Calculated properties

Crystal  Symmetry  System  Method  Remark  Result  observed
rhombohedral CdPbF6  R-3  on the lattice of ZnPbF6  HSE06+BSE  -  electron–hole binding energy of the lowest direct excitonic state 1.164 eV; n(589 nm) with excitonic effects 1.734  -
monoclinic C2H12Ga2N2  P21/c  at 1 GPa  HSE06+BSE  -  electron–hole binding energy of the lowest direct excitonic state 1.132 eV; optical gap (lowest bright exciton) 5.026 eV; n(589 nm) with excitonic effects 1.865  -
trigonal CaLi2S2  P-3m1  -  HSE06+BSE  -  electron–hole binding energy of the lowest direct excitonic state 0.535 eV; optical gap (lowest bright exciton) 4.644 eV; n(589 nm) with excitonic effects 2.328  -
cubic NaLiO  F-43m  -  HSE06+BSE  -  electron–hole binding energy of the lowest direct excitonic state 0.909 eV; optical gap (lowest bright exciton) 3.733 eV; n(589 nm) with excitonic effects 1.927  -
trigonal Cs2HfF6 (cesium hexafluorohafnate)  P-3m1  -  HSE06+BSE  -  electron–hole binding energy of the lowest direct excitonic state 3.015 eV; optical gap (lowest bright exciton) 6.709 eV; n(589 nm) with excitonic effects 1.615  -
MoO3-II  P21/m  +1.5% uniaxial strain along [100]  HSE06+BSE  -  electron–hole binding energy of the lowest direct excitonic state 1.329 eV; optical gap (lowest bright exciton) 3.748 eV; n(589 nm) with excitonic effects 2.438  unstrained MoO3 (Pnma): refractive index = 2.3
hexagonal BBr3 (boron tribromide)  P63/m  at 2 GPa  HSE06+BSE  -  electron–hole binding energy of the lowest direct excitonic state 2.035 eV; optical gap (lowest bright exciton) 4.292 eV; n(589 nm) with excitonic effects 2.020  -
rhombohedral SrCaNH  R3m  -  HSE06+BSE  -  electron–hole binding energy of the lowest direct excitonic state 0.452 eV; optical gap (lowest bright exciton) 2.431 eV  -
rhombohedral Ag2BaGeCl6  R3  -  HSE06+BSE  -  electron–hole binding energy of the lowest direct excitonic state 0.840 eV; optical gap (lowest bright exciton) 3.481 eV; n(589 nm) with excitonic effects 2.046  -
rhombohedral ScTlF6  R-3  -  HSE06+BSE  -  electron–hole binding energy of the lowest direct excitonic state 1.936 eV; optical gap (lowest bright exciton) 4.416 eV; n(589 nm) with excitonic effects 1.673  -
ferroelectric lithium tantalate  -  -  G0W0+BSE  -  electron–hole binding energy of the lowest direct excitonic state 0.565 eV; optical gap (lowest bright exciton) 5.170 eV; n(589 nm) with excitonic effects 2.265  refractive index = 2.176 (trigonal, at 633 nm)
cubic H8P2ClF  F-43m  -  HSE06+BSE  -  electron–hole binding energy of the lowest direct excitonic state 1.100 eV; optical gap (lowest bright exciton) 5.243 eV; n(589 nm) with excitonic effects 1.881  -
Mg7MnO8  P4/mmm  -1% uniaxial strain along [110]  HSE06+BSE  -  electron–hole binding energy of the lowest direct excitonic state 0.853 eV; 589 nm reflectivity 7.734 %; index of refraction n for 589 nm light 1.770  -
CsHI2  I4/mcm  -  HSE06+BSE  -  electron–hole binding energy of the lowest direct excitonic state 0.942 eV; optical gap (lowest bright exciton) 3.943 eV; n(589 nm) with excitonic effects 2.069  -
body-centered cubic argon  -  at 4 GPa  HSE06+BSE  -  electron–hole binding energy of the lowest direct excitonic state 1.586 eV; optical gap (lowest bright exciton) 9.247 eV; n(589 nm) with excitonic effects 1.551  Ar (solid, Fm-3m) at ambient pressure: exciton binding energy = 2.1 eV (single crystal, n=1 Frenkel exciton), refractive index = 1.29 (at 488 nm, 60 K)
tetragonal La2FeAlO6  P4/mmm  -  HSE06+BSE  doubtful  electron–hole binding energy of the lowest direct excitonic state 0.548 eV; n(589 nm) with excitonic effects 2.161  -
Al2PTaO8  Cmmm  -  HSE06+BSE  -  electron–hole binding energy of the lowest direct excitonic state 0.722 eV  -
HBr phase III  Cmc21  -  G0W0+BSE  -  electron–hole binding energy of the lowest direct excitonic state 1.480 eV; optical gap (lowest bright exciton) 6.291 eV; n(589 nm) with excitonic effects 1.682  -
Li3VO4  P-43m  -  HSE06+BSE  -  electron–hole binding energy of the lowest direct excitonic state 2.440 eV; optical gap (lowest bright exciton) 3.414 eV; n(589 nm) with excitonic effects 1.865  -
trigonal CdTiTeO6  P312  -  HSE06+BSE  -  electron–hole binding energy of the lowest direct excitonic state 0.736 eV; optical gap (lowest bright exciton) 3.396 eV; n(589 nm) with excitonic effects 2.207  -
yavapaiite-type BaHfP2O8  -  +1.5% uniaxial strain along [001]  HSE06+BSE  -  electron–hole binding energy of the lowest direct excitonic state 1.353 eV; optical gap (lowest bright exciton) 5.657 eV; n(589 nm) with excitonic effects 1.774  -
monoclinic MgGeO3 (magnesium metagermanate)  P21/m  +3% uniaxial strain along [010]  HSE06+BSE  -  electron–hole binding energy of the lowest direct excitonic state 0.712 eV; optical gap (lowest bright exciton) 4.341 eV; n(589 nm) with excitonic effects 1.821  unstrained MgGeO3 (phase not stated): refractive index = 1.741 (at 589 nm, least principal value)
Sr2HfPbO6  R3  -  G0W0+BSE  -  electron–hole binding energy of the lowest direct excitonic state 0.512 eV; n(589 nm) with excitonic effects 2.223  -
palmierite-type Ba3Nb2O8  -  -  HSE06+BSE  -  electron–hole binding energy of the lowest direct excitonic state 1.218 eV; optical gap (lowest bright exciton) 5.102 eV; n(589 nm) with excitonic effects 1.992  -